| Crystal | Method | Result |
|---|---|---|
| Ti₆O(10-10) (P-31c)/GaN(10-10) (P6₃mc) | r²SCAN+rVV10 | minimum distance across the interface d_min 1.93 Å; dipole-induced potential shift at the interface -0.59 eV |
| NiSb(0001) (P6₃/mmc)/CdBr₂(0001) (P6₃mc) [4H polytype] | r²SCAN+rVV10 | minimum distance across the interface d_min 2.32 Å; dipole-induced potential shift at the interface 0.496 eV |
| ZrS(001) (P4/nmm)/PtS₂(0001) (P-3m1) | r²SCAN+rVV10 | minimum distance across the interface d_min 2.83 Å; dipole-induced potential shift at the interface -1.82 eV |
| Zr(0001) (P6₃/mmc)/Li₂Se(111) (Fm-3m) | r²SCAN+rVV10 | minimum distance across the interface d_min 2.77 Å; dipole-induced potential shift at the interface 2.54 eV |
| R-3m KPrO2(10-14) on P-43m Cu3VS4(100) | r²SCAN+rVV10 | minimum distance across the interface d_min 1.82 Å |
| I4/mcm Ta2Ni(110) on P-31m CaSb2O6(11-20) | r²SCAN+rVV10 | minimum distance across the interface d_min 2.00 Å; dipole-induced potential shift at the interface -1.02 eV |
| CuAu₃(100) (Pm-3m)/LiF(100) (Fm-3m) | r²SCAN+rVV10 | minimum distance across the interface d_min 2.70 Å; dipole-induced potential shift at the interface 1.18 eV |
| HfTe₃(10-1) (P2₁/m)/MoO₃(100) (Pnma) | r²SCAN+rVV10 | minimum distance across the interface d_min 2.15 Å; dipole-induced potential shift at the interface -1.97 eV |
| P42/mnm MoO2(100) on I-42d MgGeP2(100) | r²SCAN+rVV10 | minimum distance across the interface d_min 1.65 Å; dipole-induced potential shift at the interface 1.58 eV |
| LaBi(100) (Fm-3m)/BaHI(001) (P4/nmm) | r²SCAN+rVV10 | minimum distance across the interface d_min 3.27 Å; dipole-induced potential shift at the interface -0.25 eV |
| Pa(110) (I4/mmm)/PtS₂(0001) (P-3m1) | r²SCAN+rVV10 | minimum distance across the interface d_min 2.71 Å; dipole-induced potential shift at the interface -1.57 eV |
| NbIr(110) (P4/mmm)/CaTe(100) (Fm-3m) | r²SCAN+rVV10 | minimum distance across the interface d_min 2.77 Å; dipole-induced potential shift at the interface 1.61 eV |
| LaPd₃(111) (Pm-3m)/Ba₂HfS₄(001) (I4/mmm) | r²SCAN+rVV10 | minimum distance across the interface d_min 2.52 Å; dipole-induced potential shift at the interface 0.632 eV |
| PtCoO₂(01-12) (R-3m)/Cu₂O(110) (Pn-3m) | r²SCAN+rVV10 | minimum distance across the interface d_min 1.85 Å; dipole-induced potential shift at the interface 0.632 eV |
| BP(100) (F-43m)/Bi₂OS₂(001) (P4/nmm) | r²SCAN+rVV10 | minimum distance across the interface d_min 1.75 Å |
| MoO₂(100) (P4₂/mnm)/SrSb₂O₆(10-11) (P-31m) | r²SCAN+rVV10 | minimum distance across the interface d_min 1.79 Å; dipole-induced potential shift at the interface 1.03 eV |
| Lu(10-10) (P6₃/mmc)/Sn₂S₃(001) (Pnma) | r²SCAN+rVV10 | minimum distance across the interface d_min 2.53 Å; dipole-induced potential shift at the interface -0.83 eV |
| MoTe₂(001) (P2₁/m)/HfZrO₄(110) (P-1) [baddeleyite (110)] | r²SCAN+rVV10 | minimum distance across the interface d_min 2.92 Å; dipole-induced potential shift at the interface -0.132 eV |
| TiAl(110) (P4/mmm)/ZnGa₂O₄(100) (Fd-3m) | r²SCAN+rVV10 | minimum distance across the interface d_min 1.79 Å; dipole-induced potential shift at the interface -1.11 eV |
| Cu(110) (Fm-3m)/YNiSb(110) (F-43m) | r²SCAN+rVV10 | minimum distance across the interface d_min 2.49 Å; dipole-induced potential shift at the interface 0.809 eV |
| TaB₂(10-12) (P6/mmm)/In₄Sn₃O₁₂(01-1) (P-1) | r²SCAN+rVV10 | minimum distance across the interface d_min 1.99 Å; dipole-induced potential shift at the interface -0.68 eV |
| P42/mnm Ti2N(210) on P21/c La2Si2O7(001) | r²SCAN+rVV10 | minimum distance across the interface d_min 2.05 Å; dipole-induced potential shift at the interface 1.17 eV |
| Yb(111) (Fm-3m)/BN(0001) (P6₃/mmc) | r²SCAN+rVV10 | minimum distance across the interface d_min 3.89 Å; dipole-induced potential shift at the interface 0.637 eV |
| NiTiO₃(0001) (R-3)/SiO₂(101) (P4₁2₁2) | r²SCAN+rVV10 | minimum distance across the interface d_min 1.62 Å; dipole-induced potential shift at the interface -2.89 eV |